Calculated properties

V₂Cu₅LiO₈ [P4̄2m] / r²SCAN+U+rVV10 / volumetric mass density: 5.05 g cm⁻³ / formation energy with respect to competing phases: 13 meV/atom
ErTeI [Pmmn] / PBEsol, with the gap widened to HSE06's (remark: 4f levels left out) / ion-clamped dielectric constant (E_g increased to the HSE06 value): 6.0 / static relative permittivity ε_r with the bandgap opened to match HSE06: 13.2
TaOBr3 [C2/m] / r²SCAN+rVV10 / vibrational free energy at 50 K: 34 meV/atom / vibrational free energy at 100 K: 28 meV/atom / vibrational free energy at 200 K: 5 meV/atom / vibrational free energy at 298 K: -29 meV/atom / vibrational free energy at 600 K: -174 meV/atom / vibrational free energy at 1000 K: -424 meV/atom
VS3O9 [Cc] / r²SCAN+U / energy above hull (E_hull): 89 meV/atom / volumetric mass density: 2.69 g cm⁻³
La4Ta2O11 [P42/n] / DFT (r2SCAN) / heat of formation: -3.6 eV atom⁻¹
IrScCaO₆ [P3̄1c] / DFT (r2SCAN) / nearest-neighbour Ir–O distance: 1.90 Å / nearest-neighbour Sc–O distance: 2.09 Å / nearest-neighbour Ca–O distance: 2.36 Å
Bi₂SnIn [P4/mmm] / r²SCAN+rVV10 / absorption cross section per unit volume of a small sphere in water from 400 to 700 nm: 6.4 μm²/μm³ / absorption cross section per unit volume of a small sphere in water from 700 to 1350 nm: 1.8 μm²/μm³
baddeleyite (zirconium dioxide), F interstitial neighboring substitutional Si on the Zr site (Fᵢ–Si_Zr) / hybrid DFT (HSE06) (remark: the host may rearrange around Si_Zr–F_i(0); Si_Zr–F_i can rearrange into a lower defect; the host may rearrange around F_i(0); F_i can rearrange into a lower defect) / complex binding energy (Si_Zr (q = 0) + Fᵢ (q = 0) ⇌ (Si_Zr-Fᵢ) (q = 0), positive means attraction): 0.78 eV